{"formula": "Y3ScO6", "sg": "P21/m", "xc": "DFT (r2SCAN)", "unit cell volume [Å³]": 283.2, "number of atoms in the cell": 20}
{"formula": "rock salt SnSb", "xc": "r2SCAN+rVV10", "unit cell volume (8 atoms) [Å³]": 228.3}
{"formula": "ThIr₂Zn₂", "sg": "I4/mmm", "xc": "DFT (r2SCAN)", "unit cell volume (10 atoms) [Å³]": 183.3}
{"formula": "In₆As₂Se₅S", "sg": "Pm", "xc": "r2SCAN+rVV10", "unit cell volume [Å³]": 387.2, "number of formula units Z": 1}
{"formula": "ZrSn₂Se₆", "sg": "R3̄", "xc": "HSE06+D3", "unit cell volume (hexagonal axes, Z = 3) [Å³]": 727.7}
{"formula": "Y₄Ru₃Cl₂", "sg": "I4/mmm", "xc": "r2SCAN+rVV10", "conventional cell volume [Å³]": 373.3, "number of atoms in the cell": 18}
{"formula": "UO₂(OH)₂·H₂O", "sg": "Pnc2", "xc": "r2SCAN+D4", "conventional cell volume [Å³]": 228.6, "number of formula units Z": 2}
{"formula": "TaVC₂", "sg": "R3̄m", "xc": "DFT (r2SCAN)", "cell volume V (hexagonal axes) [Å³]": 121.6, "number of atoms in the cell": 12}
{"formula": "Ti₂NbAlC₂", "sg": "P6₃mc", "xc": "rev-vdW-DF2", "volume of the conventional unit cell (12 atoms) [Å³]": 154.5}
{"formula": "FeH₂BO₃(OH)", "sg": "P1̄", "xc": "r2SCAN+U+rVV10", "cell volume (18 atoms) [Å³]": 158.4}
{"formula": "RbSrI3", "sg": "Pnma", "xc": "DFT (r2SCAN)", "volume of the conventional unit cell (20 atoms) [Å³]": 953.4}
{"formula": "Cd₂ZnSe₃", "sg": "Imm2", "xc": "mBEEF", "conventional cell volume [Å³]": 325.2, "number of formula units Z": 2, "volume per atom [Å³]": 27.10}
{"formula": "BiMn₂O₅", "sg": "Pbam", "xc": "vdW-DF3-opt2", "cell volume V (32 atoms) [Å³]": 367.0}
{"formula": "CuHg₂AlTe₄", "sg": "I4̄", "xc": "PET-MAD-S 1.6 (machine-learned potential)", "cell volume V [Å³]": 499.0, "number of atoms in the cell": 16}
{"formula": "Ca2Rh3Cd", "sg": "R-3m", "xc": "hybrid DFT (HSE06)", "volume of the unit cell (hexagonal axes) [Å³]": 341.6, "number of atoms in the cell": 18}
{"formula": "HfTaNbN₃", "sg": "Imm2", "xc": "PET-OMat-S (machine-learned potential)", "volume of the unit cell [Å³]": 134.6, "number of formula units Z": 2}
{"formula": "La₂YCoSn", "sg": "P4/mmm", "xc": "DFT (r2SCAN)", "unit-cell volume [Å³]": 141.4, "number of formula units Z": 1}
{"formula": "L21 MnFe₂Si", "xc": "MACE-MPA-0 (machine-learned potential)", "unit cell volume [Å³]": 173.7, "number of formula units Z": 4}
{"formula": "Nb4Ru4CN3", "sg": "I4mm", "xc": "DFT-PBEsol", "unit cell volume [Å³]": 283.8, "number of formula units Z": 2, "volume per atom [Å³]": 11.83}
{"formula": "Ni2Ge", "sg": "Pnma", "xc": "PET-OMat-S (machine-learned potential)", "volume of the unit cell [Å³]": 142.8, "number of formula units Z": 4}
{"formula": "Lu₃ScSe₃O₄", "sg": "Amm2", "xc": "DFT-PBEsol", "unit cell volume [Å³]": 357.5, "number of atoms in the cell": 22}
{"formula": "BaZn(CO3)2", "sg": "R-3c", "xc": "r2SCANh", "unit-cell volume (hexagonal axes, Z = 6) [Å³]": 740.4}
{"formula": "Be₁₅CdGe₁₆P₃₂", "sg": "P4̄", "xc": "hybrid DFT (HSE06)", "cell volume (Z = 1) [Å³]": 1132}
{"formula": "Nb₆RhGa", "sg": "Pm3̄", "xc": "DFT-PBE", "unit cell volume (Z = 1) [Å³]": 138.2}